Simulation summary

Calculations on nickel vanadium sulfide (Ni$_{2}$VS$_{4}$) (space group Imma) with r²SCAN yield a resistivity × MFP, worst axis of 64.1 ×10⁻¹⁶ Ω m² and a transport spin polarization P$_{t}$ of 8 %.
Calculations on the Sc-Ti-Au-Al compound ScTiAu$_{4}$Al$_{2}$ (space group P4/mmm) with r²SCAN yield a resistivity × MFP, worst axis of 17.2 ×10⁻¹⁶ Ω m².
With r²SCAN+rVV10, we obtain for Sr2P (space group R-3m) a resistivity × MFP, worst axis of 127 ×10⁻¹⁶ Ω m² and a transport spin polarization P$_{t}$ of 11 %.
Calculations on the Ba-Rh-Ga compound Ba$_{2}$Rh$_{2}$Ga (space group R$\bar{3}$m) with r²SCAN+rVV10 yield a resistivity × MFP, worst axis of 91.1 ×10⁻¹⁶ Ω m² and a transport spin polarization P$_{t}$ of 14 %.
Calculations on Br5 C2 Pu4 (space group C2/m) with r²SCAN+rVV10 yield a resistivity × MFP, worst axis of 395 ×10⁻¹⁶ Ω m² and a transport spin polarization P$_{t}$ of 100 %.
With r²SCAN, we obtain for the Ag-Zn-Ga compound Ag$_{2}$Zn$_{8}$Ga (space group C2/m) a resistivity × MFP, worst axis of 12.3 ×10⁻¹⁶ Ω m².
With r²SCAN, we obtain for the Sc-Mg-Ga compound Sc$_{4}$MgGa$_{3}$ (space group R$\bar{3}$m) a resistivity × MFP, worst axis of 24.5 ×10⁻¹⁶ Ω m².
Calculations on lanthanum nickel silver phosphide (La$_{2}$Ni$_{4}$AgP$_{3}$) (space group P$\bar{4}$m2) with r²SCAN yield a resistivity × MFP, worst axis of 50.5 ×10⁻¹⁶ Ω m².
With r²SCAN, we obtain for scandium rhodium gallium germanide (Sc$_{3}$RhGa$_{3}$Ge$_{2}$) (space group P$\bar{6}$2m) a resistivity × MFP, worst axis of 34.6 ×10⁻¹⁶ Ω m².
Calculations on the Y-Sc-Ag compound YSc$_{2}$Ag (space group Immm) with r²SCAN yield a resistivity × MFP, worst axis of 19.9 ×10⁻¹⁶ Ω m².
With r²SCAN, we obtain for C1 Ga1 N1 Zr3 (space group P$\bar{3}$m1) a resistivity × MFP, worst axis of 55.1 ×10⁻¹⁶ Ω m².
Calculations on Co3Ni2 (space group R-3m) with r²SCAN yield a resistivity × MFP, worst axis of 10.2 ×10⁻¹⁶ Ω m² and a transport spin polarization P$_{t}$ of 50 %.
Calculations on Ca5Ga2 (space group Ibam) with r²SCAN yield a resistivity × MFP, worst axis of 258 ×10⁻¹⁶ Ω m².
With r²SCAN+U, we obtain for BiFeSbO6 (space group P312) a resistivity × MFP, worst axis of 58.4 ×10⁻¹⁶ Ω m² and a transport spin polarization P$_{t}$ of 26 %.
With r²SCAN, we obtain for the Pd-Ga-Sn compound Pd$_{8}$GaSn$_{2}$ (space group Immm) a resistivity × MFP, worst axis of 16.4 ×10⁻¹⁶ Ω m².
Calculations on the La-Ni-Pt-Ga compound La$_{2}$Ni$_{3}$PtGa$_{4}$ (space group P$\bar{4}$m2) with r²SCAN yield a resistivity × MFP, worst axis of 26.7 ×10⁻¹⁶ Ω m².